Q: What does HISS give for Co$_2$La (space group No. 191)?
A: The calculated band-gap energy is 0.00 eV.

Task: estimate the DFT-HSE06 result for La2Y2Pb2C (space group I4/mmm).
Answer: calculated band-gap energy 0.00 eV

Task: estimate the r²SCAN+U result for CaAg3Fe4O12 (space group Im-3).
Answer: calculated band-gap energy 0.00 eV

Q: What does DFT-HSE06 give for SrP$_3$ (space group No. 12)?
A: The calculated band-gap energy is 0.92 eV.

Task: estimate the DFT-HSE06 result for PuTl$_2$RbCl$_8$ (space group No. 10).
Answer: calculated band-gap energy 0.42 eV

Q: What does B1WC give for In$_2$Sc$_2$SeS$_5$ (space group No. 8)?
A: The calculated band-gap energy is 1.95 eV.

Task: estimate the DFT-HSE06 result for HgCu$_2$GeS$_3$Se (space group No. 8).
Answer: calculated band-gap energy 1.01 eV

Q: What does vdW-DF3-opt1 give for HfTi3S3Se5 (space group Pm)?
A: The calculated band-gap energy is 0.00 eV.